Simulation summary

orthorhombic Sc$_{2}$ZrNiAu$_{2}$Al$_{3}$ (Amm2)
functional: DFT-r2SCAN
C11: 143 GPa
C12: 113 GPa
C13: 114 GPa
C22: 188 GPa
C23: 82.1 GPa
C33: 181 GPa

monoclinic Rb$_{2}$U$_{3}$NpO$_{12}$ (C2/m)
functional: r²SCAN+U
EFG tensor eigenvalue V$_{zz}$ for Rb: 1.29 ×10²¹ V/m²
Rb quadrupolar asymmetry parameter η$_{Q}$: 0.16
size of the Rb NMR quadrupolar coupling C$_{Q}$: 4.18 MHz
highest nuclear quadrupole resonance frequency of rubidium: 2.10 MHz

orthorhombic MnPtZn (Imm2)
functional: DFT-r2SCAN
average Bader volume per Mn atom: 11.1 Å^3
average Bader volume per Pt atom: 20.1 Å^3
average Bader volume per Zn atom: 12.2 Å^3

monoclinic Mg$_{3}$(TeO$_{3}$)$_{2}$Br$_{2}$ (C2/m)
functional: r²SCAN+rVV10
occupation n_2p per O atom: 5.2
centre of gravity of the occupied O 2p states with respect to the top of the valence band: -2.50 eV